Simulation summary

Task: estimate the HSE06+D3(BJ) result for WSBr4 (P-1) (on the lattice of WSCl4) (remark: doubtful).
Answer: electron effective mass 2.01 m_e

Task: estimate the r²SCAN result for rhombohedral ZnMg16Ba2 (R3m).
Answer: average Bader charge of Ba 1.06 e, average Bader charge of Mg 0.03 e and average Bader charge of Zn -1.57 e